{"compound": "LiBiAs2O7", "space_group": "#5", "method": "r²SCAN with spin–orbit coupling", "VB spin splitting [meV]": 3, "SOC-induced conduction-band spin splitting [meV]": 79, "spin-splitting coefficient α_CB [eV Å]": 0.55}
{"compound": "LaRhAs2", "space_group": "#63", "method": "r2SCAN meta-GGA", "La 5d PDOS at E_F (states/eV/La atom)": 0.27, "La 4f PDOS at E_F (states/eV/La atom)": 0.086, "Rh 4d PDOS at E_F (states/eV/Rh atom)": 0.38, "As 4s PDOS at E_F (states/eV/As atom)": 0.033, "As 4p PDOS at E_F (states/eV/As atom)": 0.22}